Formula & Symmetry & Theory & Largest component of the Pockels tensor [pm/V] & Maximum n³r [pm/V] & max. EO figure of merit n³r/εr (εr parallel to the field) [pm/V] \\
\hline
Sr3La(CN2)2F5 & Cm & r2SCAN meta-GGA & 4.68 & 23.8 & 2.19 \\
CaZnOSe & P63mc & r2SCAN meta-GGA & 2.91 & 26.1 & 2.30 \\
In2SeS2 & I41md & r²SCAN and r²SCAN+rVV10 & 2.44 & 24.3 & 3.70 \\
Ca2Al2SiO7 & P21 & r2SCAN meta-GGA & 0.52 & 2.45 & 0.25 \\
Hf3TiO8 & I-42m & r2SCAN meta-GGA & 1.20 & 13.1 & 0.42 \\
Ca2ScGaS5 & Cmc21 & r2SCAN meta-GGA & 1.34 & 18.0 & 1.13 \\
SrBr2·6H2O & P321 & r²SCAN and r²SCAN+rVV10 & 1.15 & 4.59 & 0.89 \\
MgHgS2 & P-4m2 & r2SCAN meta-GGA & 8.76 & 116 & 9.00 \\
SrS2O6 & R3 & r²SCAN and r²SCAN+rVV10 & 2.51 & 8.11 & 2.11 \\
La2Se2S & Cmc21 & r²SCAN and r²SCAN+rVV10 & 3.39 & 65.2 & 3.71 \\
Ag2Nb4O11 & Cc & r2SCAN meta-GGA & 76.3 & 1212 & 9.45 \\
LiGa(NH2)4 & P21 & r²SCAN and r²SCAN+rVV10 & 1.39 & 6.14 & 1.36 \\
MgCd4S5 & I-4 & r²SCAN and r²SCAN+rVV10 & 2.97 & 33.5 & 4.07 \\
Ca2InGaS5 & Cmc21 & r2SCAN meta-GGA & 2.12 & 28.2 & 1.56 \\
LaAg2BiO2S2 & P4mm & r2SCAN meta-GGA & 54.1 & 1159 & 13.6 \\